{"formula": "K14(TeSe2)(PO4)4", "sg": "P1", "xc": "r2SCAN", "formation energy [eV/atom]": -2.17}
{"formula": "LaCoGe3", "sg": "I4mm", "xc": "MS2", "formation energy [eV/atom]": -0.62}
{"formula": "Sc3Ru2Co", "sg": "P4/mmm", "xc": "HSE06", "remark": "doubtful: it includes the strain energy of another functional's geometry", "formation energy [eV/atom]": -0.56}
{"formula": "LaTiTaGe2", "sg": "I-4m2", "xc": "r2SCAN", "formation energy [eV/atom]": -0.66}
{"formula": "SrHgAsI", "sg": "R-3m", "xc": "optB88-vdW", "formation energy [eV/atom]": -1.06}
{"formula": "Li2MnP2O7", "sg": "P2_1/c", "xc": "r²SCAN+U", "formation energy [eV/atom]": -2.55}
{"formula": "MnP-type PdGe", "sg": "Pnma", "xc": "MACE-MPA-0 (a learned potential that was trained on PBE), at its own relaxed structure and not DFT's", "formation energy [eV/atom]": -0.46}
{"formula": "paraelectric CsH2PO4", "xc": "optB88-vdW", "formation energy [eV/atom]": -1.93, "measured": "formation enthalpy = -374 kcal/mol (298 K)"}